Computed values

Pt$_2$Ti$_2$GeSi (P-4m2), +1.2% biaxial strain parallel to (001) | DFT-r2SCAN | strain-induced change in total energy: 3.153 meV per atom | mean in-plane stress σ$_∥$ (positive = tensile): 2.522 GPa
MnCoPd2Ni2 (P2/m), +0.75% uniaxial strain along [010] | PET-OMat-S (machine-learned potential) | strain-induced change in total energy: 0.337 meV per atom | uniaxial tensile stress (negative in compression): 1.122 GPa
argutite (GeO$_2$), +1.5% shear deformation between [001] and [110] | vdW-DF-C09 | strain-induced change in total energy: 0.912 meV per atom | shear stress σ$_s$: 1.973 GPa
GaN, +3% shear deformation between [0001] and [1-100] | PBEsol+D3 | strain-induced change in total energy: 2.878 meV per atom | shear stress σ$_s$: 2.751 GPa
Zn$_6$Au$_2$CuNb$_3$ (Cmmm), -3.6% [010] uniaxial strain | DFT-PBEsol (remark: doubtful) | strain-induced change in total energy: 5.346 meV per atom
ZnCd$_3$S$_3$Te (P3m1), -1.5% biaxial strain parallel to (0001) | Stillinger-Weber (force field) | strain-induced change in total energy: 5.261 meV per atom | mean in-plane stress σ$_∥$ (positive = tensile): -2.295 GPa
AlGa$_4$P$_4$As (Imm2), +1.6% biaxial strain parallel to (010) | DFT-r2SCAN | strain-induced change in total energy: 6.110 meV per atom | mean in-plane stress σ$_∥$ (positive = tensile): 2.886 GPa
AgLa$_2$As$_2$O (C2/m), +1.6% [001] uniaxial strain | DFT-r2SCAN | strain-induced change in total energy: 0.620 meV per atom | uniaxial tensile stress (negative in compression): 0.650 GPa